First-principles data

* FeInHf2O6 in P21/c: r2SCAN+U (remark: the magnetic order is undecided) net magnetic moment 4.0 μB/formula unit
* tetragonal intermetallic ScMg in P4/nmm, #129: DFT-r2SCAN net magnetic moment 0.5 μB/formula unit
* monoclinic lanthanum aluminum oxide (LaAl3O6) in C2/m, #12: DFT-r2SCAN net magnetic moment 0.00 μB/formula unit
* monoclinic palladium boride (PdB) in P2_1/m, #11: DFT-r2SCAN net magnetic moment 0.00 μB/formula unit